DFT-r2SCAN gives hexagonal TaSbS2 [P-6m2] a density of 7.30 g/cm3, a formation energy ΔE_cp relative to the most competing phases of 60 meV per atom, an E_coh of 4.94 eV atom⁻¹ and a density of states at the Fermi energy of 0.21 per eV per atom. DFT-PBE predicts that monoclinic Be2(HSO4)2(SO4) [C2] has a density of 1.96 g/cm3, a formation energy ΔE_cp relative to the most competing phases of 31 meV per atom and an E_coh of 4.62 eV atom⁻¹.